{"formula": "wurtzite AlN", "sg": "P63mc", "case": "Mg on Al's site next to O on N's site", "xc": "r2SCAN", "remark": "at or just beyond a band edge in HSE06", "(0/2-) charge transition level above the VBM [eV]": 5.32}
{"formula": "orthorhombic Ru₂Si₃", "case": "arsenic substituting for silicon, 8d site (0.13, 0.4, 0.4)", "xc": "HSE06", "remark": "further charges may be stable", "(+/0) charge transition level above the VBM [eV]": 1.09, "(+/0) charge transition level below the CBM [eV]": 0.00}
{"formula": "Ge2ON2", "sg": "Cmc21", "case": "N vacancy", "xc": "r2SCAN with HSE06 band edges", "remark": "further charges may be stable", "(3+/+) charge transition level above the VBM [eV]": 0.42, "(3+/+) charge transition level below the CBM [eV]": 4.01, "(+/0) charge transition level above the VBM [eV]": 2.56, "(+/0) charge transition level below the CBM [eV]": 1.87, "(0/-) charge transition level above the VBM [eV]": 2.79, "(0/-) charge transition level below the CBM [eV]": 1.64}
{"formula": "quartz-type GaPO₄", "case": "oxygen monovacancy, 6c site (0.09, 0.68, 0.27)", "xc": "DD-RSH-CAM", "remark": "further charges may be stable", "(2+/0) charge transition level above the VBM [eV]": 4.54, "(2+/0) charge transition level below the CBM [eV]": 4.99}
{"formula": "Ag₂Ga₂TeSe₃", "sg": "C2", "case": "fluorine substituting for selenium, 4c site (0.25, 0.23, 0.29)", "xc": "HSE06", "(+/-) charge transition level above the VBM [eV]": 1.11, "(+/-) charge transition level below the CBM [eV]": 0.26}
{"formula": "ordered Hf₀.₇₅Zr₀.₂₅S₂", "sg": "R-3m", "case": "niobium substituting for hafnium", "xc": "DD-RSH-CAM", "(+/0) charge transition level above the VBM [eV]": 1.13, "(+/0) charge transition level below the CBM [eV]": 0.81, "(0/-) charge transition level above the VBM [eV]": 1.65, "(0/-) charge transition level below the CBM [eV]": 0.30}
{"formula": "Tm₃B₅O₁₂", "sg": "Pmna", "case": "thulium interstitial", "xc": "HSE06", "remark": "4f levels left out", "(0/-) charge transition level above the VBM [eV]": 6.58, "(0/-) charge transition level below the CBM [eV]": 0.59}
{"formula": "two-layer pseudowollastonite (CaSiO₃)", "case": "dysprosium substituting for calcium, crystallographic site 8f, atomic coordinates (0.09, 0.24, 0.5)", "xc": "r2SCAN with HSE06 band edges", "remark": "4f levels left out", "(+/-) charge transition level above the VBM [eV]": 5.70, "(+/-) charge transition level below the CBM [eV]": 0.84}
{"formula": "C₁₀H₆N₂O₄", "sg": "P-1", "case": "nitrogen monovacancy, site multiplicity 2, Wyckoff letter i, coordinates 0.42, 0.03, 0.19", "xc": "r2SCAN+rVV10 with HSE06 band edges", "(+/0) charge transition level above the VBM [eV]": 0.11, "(+/0) charge transition level below the CBM [eV]": 2.73, "(0/-) charge transition level above the VBM [eV]": 2.35, "(0/-) charge transition level below the CBM [eV]": 0.48}
{"formula": "SrSi7P10", "sg": "P1", "case": "P vacancy, site 1a at 0.55 0.16 0.91", "xc": "HSE06", "(+/0) charge transition level above the VBM [eV]": 0.88, "(+/0) charge transition level below the CBM [eV]": 0.48, "(0/-) charge transition level above the VBM [eV]": 1.15, "(0/-) charge transition level below the CBM [eV]": 0.21}
{"formula": "MgTe₂O₅", "sg": "Pbcn", "case": "magnesium-on-tellurium antisite", "xc": "HSE06", "remark": "further charges may be stable", "(-/2-) charge transition level above the VBM [eV]": 0.74, "(-/2-) charge transition level below the CBM [eV]": 2.63}
{"formula": "thortveitite-type Mg₂P₂O₇", "case": "lithium substituting for magnesium", "xc": "DD-RSH-CAM", "remark": "further charges may be stable", "(0/-) charge transition level above the VBM [eV]": 2.75, "(0/-) charge transition level below the CBM [eV]": 7.36}
{"formula": "BaSiO₃", "sg": "R-3m", "case": "barium monovacancy, 6c site (0, 0, 0.21)", "xc": "r2SCAN with HSE06 band edges", "(-/2-) charge transition level above the VBM [eV]": 1.26, "(-/2-) charge transition level below the CBM [eV]": 4.05}
{"formula": "tetragonal Sr₂ZnMoO₆", "case": "fluorine substituting for oxygen, Wyckoff position 8h (0.22, 0.3, 0)", "xc": "r2SCAN with HSE06 band edges", "remark": "further charges may be stable", "(+/0) charge transition level above the VBM [eV]": 3.04, "(+/0) charge transition level below the CBM [eV]": 0.60}
{"formula": "h-BN", "case": "boron monovacancy paired with aluminum substituting for boron", "xc": "r2SCAN", "remark": "Al_B–v_B(0) has rearranged away from the named sites", "(0/-) charge transition level above the VBM [eV]": 2.00}
{"formula": "ordered Cd₀.₅Zn₀.₅Te", "sg": "P-4m2", "case": "terbium substituting for cadmium", "xc": "r2SCAN+rVV10 with HSE06 band edges", "remark": "4f levels left out", "(+/0) charge transition level above the VBM [eV]": 1.80, "(+/0) charge transition level below the CBM [eV]": 0.01}
{"formula": "amorphous indium-gallium-zinc-oxygen (14.3 at.% In, 14.3 at.% Ga, 14.3 at.% Zn and 57.1 at.% O)", "case": "oxygen interstitial, avg. over sites", "xc": "HSE06", "remark": "this method failed its lab check; a learned potential made the glass", "(+/0) charge transition level above the VBM [eV]": 1.06, "(+/0) charge transition level below the CBM [eV]": 1.63, "(0/-) charge transition level above the VBM [eV]": 2.07, "(0/-) charge transition level below the CBM [eV]": 0.62, "(-/2-) charge transition level above the VBM [eV]": 1.41, "(-/2-) charge transition level below the CBM [eV]": 1.28}
{"formula": "C₆H₆AgNO₃S", "sg": "P2₁/c", "case": "hydrogen monovacancy, Wyckoff 4e, x = 0.13, y = -0.01, z = 0.61", "xc": "r2SCAN+rVV10 with HSE06 band edges", "remark": "further charges may be stable", "(0/-) charge transition level above the VBM [eV]": 2.39, "(0/-) charge transition level below the CBM [eV]": 1.83}
{"formula": "YAl₇N₈", "sg": "Cm", "case": "nitrogen-on-aluminum antisite, on the 4b lattice site at 0.25, 0.26, 0.51", "xc": "r2SCAN with HSE06 band edges", "remark": "further charges may be stable", "(2+/0) charge transition level above the VBM [eV]": 1.17, "(2+/0) charge transition level below the CBM [eV]": 3.36, "(0/-) charge transition level above the VBM [eV]": 2.47, "(0/-) charge transition level below the CBM [eV]": 2.06, "(-/2-) charge transition level above the VBM [eV]": 3.92, "(-/2-) charge transition level below the CBM [eV]": 0.61}
{"formula": "GaAs", "case": "silicon substituting for arsenic paired with copper substituting for gallium", "xc": "HSE06", "remark": "Cu_Ga–Si_As can rearrange into a lower defect", "(-/2-) charge transition level above the VBM [eV]": 0.72, "(-/2-) charge transition level below the CBM [eV]": 0.63, "(2-/3-) charge transition level above the VBM [eV]": 1.34, "(2-/3-) charge transition level below the CBM [eV]": 0.01}
{"formula": "ZnAlAsS", "sg": "R3m", "case": "aluminum monovacancy", "xc": "HSE06", "(0/-) charge transition level above the VBM [eV]": 0.73, "(0/-) charge transition level below the CBM [eV]": 1.53, "(-/2-) charge transition level above the VBM [eV]": 1.10, "(-/2-) charge transition level below the CBM [eV]": 1.17, "(2-/3-) charge transition level above the VBM [eV]": 1.82, "(2-/3-) charge transition level below the CBM [eV]": 0.45}
{"formula": "ordered Hg₀.₂₅Cd₀.₇₅Te", "sg": "P-4m2", "case": "cadmium monovacancy, 2f site at (0.5, 0.5, 0.25)", "xc": "HSE06", "(2+/0) charge transition level above the VBM [eV]": 0.36, "(2+/0) charge transition level below the CBM [eV]": 0.76, "(0/2-) charge transition level above the VBM [eV]": 0.45, "(0/2-) charge transition level below the CBM [eV]": 0.66}
{"formula": "α-Al2O3", "sg": "R-3c", "case": "C on Al's site next to La on Al's site", "xc": "HSE06", "remark": "C_Al–La_Al(-3) has rearranged away from the named sites; C_Al–La_Al(-4) has rearranged away from the named sites; the host may rearrange around C_Al–La_Al(-4); C_Al–La_Al(-4) may not be converged", "(3-/4-) charge transition level above the VBM [eV]": 6.49, "(3-/4-) charge transition level below the CBM [eV]": 1.62}
{"formula": "ordered Cd₀.₂₅Zn₀.₇₅O", "sg": "Pmn2₁", "case": "indium substituting for cadmium", "xc": "HSE06", "remark": "further charges may be stable", "(+/0) charge transition level above the VBM [eV]": 1.96, "(+/0) charge transition level below the CBM [eV]": 0.02}
{"formula": "CaMgSi₂O₆", "sg": "C2/c", "case": "silicon-on-magnesium antisite", "xc": "r2SCAN with HSE06 band edges", "remark": "further charges may be stable", "(2+/+) charge transition level above the VBM [eV]": 4.67, "(2+/+) charge transition level below the CBM [eV]": 1.84, "(+/0) charge transition level above the VBM [eV]": 4.72, "(+/0) charge transition level below the CBM [eV]": 1.78}
{"formula": "Ca(N₃)₂", "sg": "Fddd", "case": "hydrogen at an interstitial site", "xc": "HSE06", "(+/0) charge transition level above the VBM [eV]": 2.19, "(+/0) charge transition level below the CBM [eV]": 2.58, "(0/-) charge transition level above the VBM [eV]": 3.33, "(0/-) charge transition level below the CBM [eV]": 1.44}
{"formula": "Sr5Ga6O14", "sg": "P21/c", "case": "interstitial H", "xc": "HSE06", "(+/-) charge transition level above the VBM [eV]": 3.81, "(+/-) charge transition level below the CBM [eV]": 0.96}
{"formula": "AgZnInSe3", "sg": "Cm", "case": "Ag vacancy", "xc": "DD-RSH-CAM", "(+/0) charge transition level above the VBM [eV]": 0.08, "(+/0) charge transition level below the CBM [eV]": 1.27, "(0/-) charge transition level above the VBM [eV]": 0.09, "(0/-) charge transition level below the CBM [eV]": 1.25}
{"formula": "antifluorite Ca₂Ge", "case": "chromium substituting for calcium", "xc": "r2SCAN with HSE06 band edges", "(2+/+) charge transition level above the VBM [eV]": 0.14, "(2+/+) charge transition level below the CBM [eV]": 0.89, "(+/0) charge transition level above the VBM [eV]": 0.42, "(+/0) charge transition level below the CBM [eV]": 0.61, "(0/-) charge transition level above the VBM [eV]": 0.70, "(0/-) charge transition level below the CBM [eV]": 0.33}
{"formula": "Hg(NO₃)(OH)", "sg": "P2₁/c", "case": "oxygen monovacancy, Wyckoff 4e, x = 0.44, y = 0.2, z = 0.5", "xc": "r2SCAN+rVV10 with HSE06 band edges", "remark": "further charges may be stable", "(2+/+) charge transition level above the VBM [eV]": 0.36, "(2+/+) charge transition level below the CBM [eV]": 3.42, "(+/0) charge transition level above the VBM [eV]": 1.41, "(+/0) charge transition level below the CBM [eV]": 2.37}
{"formula": "Cu₂Al₂Te₃S", "sg": "C2", "case": "copper monovacancy", "xc": "r2SCAN+rVV10 with HSE06 band edges", "(0/-) charge transition level above the VBM [eV]": 0.06, "(0/-) charge transition level below the CBM [eV]": 2.00}
{"formula": "ferroelectric orthorhombic HfO₂", "case": "yttrium substituting for hafnium paired with tantalum substituting for hafnium", "xc": "PBE0", "remark": "some electrons of Ta_Hf–Y_Hf(-3) may be the host's own; some electrons of Ta_Hf–Y_Hf(-4) may be the host's own", "(3-/4-) charge transition level above the VBM [eV]": 5.90}